Computed values

Formula & Symmetry & Functional & Constant-volume heat capacity at 50 K [J/(mol K)] & Constant-volume heat capacity at 100 K [J/(mol K)] & Constant-volume heat capacity at 200 K [J/(mol K)] & Constant-volume heat capacity at 298 K [J/(mol K)] & Constant-volume heat capacity at 600 K [J/(mol K)] & Constant-volume heat capacity at 1000 K [J/(mol K)] & experiment \\
\hline
LaO$_2$ & P$\bar{1}$, no. 2 & r²SCAN & 14.1 & 33.3 & 54.9 & 63.3 & 71.1 & 73.2 & - \\
CuO$_3$Y & Pbcm, no. 57 & r²SCAN & 11.5 & 37.0 & 75.0 & 95.5 & 115.5 & 121.5 & - \\
Zr2Ni2AlBi & I-42d & r²SCAN & 32.4 & 85.8 & 127.2 & 138.6 & 147.0 & 148.8 & - \\
beta-tellurium dioxide (TeO2) & - & r²SCAN+rVV10 & 13.2 & 26.4 & 45.9 & 57.3 & 69.3 & 72.6 & TeO2 (P41212): heat capacity = 66.5 J/(mol K) (298 K) \\
ordered Cd$_{0.5}$Zn$_{0.5}$Se & Pmn2$_1$, no. 31 & r²SCAN+rVV10 & 19.4 & 35.2 & 45.2 & 47.8 & 49.4 & 49.6 & - \\
KO$_8$S$_2$V & C2/m, no. 12 & r²SCAN+U & 42 & 92 & 155 & 196 & 257 & 282 & - \\
GdH$_2$NO$_5$ & P2$_1$, no. 4 & r²SCAN+rVV10 & 23.4 & 59.4 & 105.3 & 135.0 & 177.3 & 197.1 & - \\
Ca3Al2Si3O12 & Ia-3d & r²SCAN & 16 & 86 & 236 & 328 & 440 & 476 & heat capacity = 330.1 J/(mol K) (grossular, 298 K) \\
AsCuNa$_2$ & Cmcm, no. 63 & r²SCAN & 34.8 & 70.0 & 90.4 & 95.2 & 98.8 & 99.2 & - \\
CoGaAlO4 & P4122 & r²SCAN+U & 9.1 & 37.1 & 92.4 & 125.3 & 158.9 & 168.7 & - \\
BeCu$_2$SnTe$_4$ & I$\bar{4}$, no. 82 & r²SCAN+rVV10 & 78.4 & 136.0 & 174.4 & 186.4 & 196.0 & 198.4 & - \\
strontium bromide (SrBr$_2$) & Pnma, no. 62 & r²SCAN+rVV10 & 39.9 & 62.1 & 71.4 & 73.2 & 74.4 & 74.7 & SrBr2 (P4/n): heat capacity = 76.5 J/(mol K) (298.15 K) \\
BaCa$_2$Sb$_2$ & P$\bar{3}$m1, no. 164 & r²SCAN+rVV10 & 58.5 & 97.0 & 116.5 & 121.0 & 123.5 & 124.5 & - \\
AlBa$_3$F$_9$ & Pnma, no. 62 & r²SCAN & 77 & 160 & 246 & 281 & 312 & 320 & - \\
CFTS (Cu$_2$FeSnS$_4$) & P$\bar{4}$2m, no. 111 & r²SCAN & 54.4 & 109.6 & 164.0 & 181.6 & 195.2 & 197.6 & - \\
AsIn$_2$Pt$_8$ & P4/mmm, no. 123 & r²SCAN & 124 & 213 & 256 & 266 & 272 & 274 & - \\
rubidium cobalt fluoride (RbCoF$_3$) & Pm$\bar{3}$m, no. 221 & r²SCAN+U & 25.0 & 64.5 & 100.5 & 112.0 & 121.5 & 123.5 & - \\
AuBaBiCa & F$\bar{4}$3m, no. 216 & r²SCAN+rVV10 & 66.4 & 88.4 & 96.4 & 98.4 & 99.6 & 99.6 & - \\
ordered Sr$_{0.75}$Ca$_{0.25}$O & Cmmm, no. 65 & r²SCAN & 7.8 & 23.0 & 38.8 & 44.2 & 48.4 & 49.4 & - \\
CuH$_{12}$N$_2$O$_6$Sn & P$\bar{1}$, no. 2 & r²SCAN+rVV10 & 40 & 101 & 198 & 262 & 365 & 429 & - \\
Br$_2$K$_4$O & I4/mmm, no. 139 & r²SCAN+rVV10 & 91.0 & 133.7 & 159.6 & 167.3 & 172.9 & 173.6 & - \\
ordered GeSe$_{0.875}$S$_{0.125}$ & P$\bar{1}$, no. 2 & r²SCAN+rVV10 & 19.2 & 35.2 & 45.2 & 47.6 & 49.4 & 49.6 & - \\
SeTe$_2$ & R3m, no. 160 & r²SCAN+rVV10 & 41.7 & 62.7 & 71.4 & 73.2 & 74.4 & 74.7 & - \\
Ba$_3$Ir$_2$O$_9$ & R$\bar{3}$c, no. 167 & r²SCAN & 74 & 146 & 234 & 280 & 328 & 342 & - \\
Hg$_2$Se$_3$Zn & Cc, no. 9 & r²SCAN+rVV10 & 70.2 & 113.4 & 138.6 & 144.6 & 148.2 & 149.4 & - \\
ClO$_3$RbU & P2$_1$/m, no. 11 & r²SCAN & 46.2 & 81.6 & 112.2 & 126.6 & 142.2 & 146.4 & - \\
AuCoO$_2$ & P6$_3$/mmc, no. 194 & r²SCAN+U & 13.2 & 29.2 & 55.6 & 72.8 & 91.6 & 96.4 & - \\
X2-LSO (Lu2SiO5) & - & r²SCAN & 26.4 & 64.0 & 114.4 & 144.0 & 180.0 & 192.0 & - \\
NiAs-type PtSb & - & r²SCAN & 25.6 & 40.6 & 47.2 & 48.6 & 49.6 & 49.8 & - \\
Ba$_3$NdO$_9$Ru$_2$ & P6$_3$/m, no. 176 & r²SCAN & 81 & 165 & 262 & 309 & 354 & 366 & - \\
MoNiP8 & P-31c & r²SCAN & 17 & 81 & 172 & 209 & 238 & 245 & - \\
Rh$_2$Sr & Fd$\bar{3}$m, no. 227 & r²SCAN & 31.5 & 57.9 & 69.9 & 72.6 & 74.4 & 74.7 & - \\